Computed values

| Crystal | Symmetry | Functional | Result |
|---|---|---|---|
| AgZn6Al5 | C2/m | DFT (r2SCAN) | average QTAIM charge of Ag -0.80 e; average QTAIM charge of Zn -0.31 e; average QTAIM charge of Al 0.53 e |
| LaCu2In2 | I4/mmm | DFT (r2SCAN) | average QTAIM charge of La 1.55 e; average QTAIM charge of Cu -0.63 e; average QTAIM charge of In -0.15 e |
| tetragonal CuPd$_{3}$Ba$_{2}$Sb$_{4}$ | P$\bar{4}$m2, no. 115 | DFT (r2SCAN) | average QTAIM charge of Ba 1.29 e; average QTAIM charge of Pd -0.63 e; average QTAIM charge of Cu -0.04 e; average QTAIM charge of Sb -0.17 e |
| LiNb2O5 | Cmcm | DFT (r2SCAN) | average QTAIM charge of Li 0.92 e; average QTAIM charge of Nb 2.67 e; average QTAIM charge of O -1.25 e |